IrMgY (space group P6̄2m, no. 189); DFT (r2SCAN); states at the Fermi level 0.43 per eV per atom
Lu₂Pt (space group Pnma, no. 62); DFT (r2SCAN); states at the Fermi level 0.80 per eV per atom
AsN₂S₂Y₆ (space group C2/m, no. 12); DFT (r2SCAN); states at the Fermi level 0.38 per eV per atom
FeRuTiV (space group P4mm, no. 99); DFT (r2SCAN); states at the Fermi level 0.68 per eV per atom